Crystal & Symmetry & System & Functional & Defect formation energy ΔHD,q (q = +2, EF = EV) [eV] & Defect formation energy ΔHD,q (q = +1, EF = EV) [eV] & Defect formation energy ΔHD,q (q = 0, EF = EV) [eV] & Defect formation energy ΔHD,q (q = -1, EF = EV) [eV] & Defect formation energy ΔHD,q (q = -2, EF = EV) [eV] \\
\hline
Ti7LiCs3O16 & No. 1 & O interstitial, in the growth that favours it most & r²SCAN with HSE06 band edges & -0.44 & 0.35 & 1.84 & 4.74 & 6.60 \\